DFT results

With r2SCAN + spin-orbit coupling, we obtain for holes in SrCa2F6 [I4/mmm] a Seebeck coefficient at 300 K and a carrier concentration of 1e+18 cm⁻³ of 764 μV K⁻¹, a Seebeck coefficient at 300 K and a carrier concentration of 1e+19 cm⁻³ of 566 μV K⁻¹, a Seebeck coefficient at 300 K and a carrier concentration of 1e+20 cm⁻³ of 370 μV K⁻¹ and a Seebeck coefficient at 300 K and a carrier concentration of 1e+21 cm⁻³ of 191 μV K⁻¹.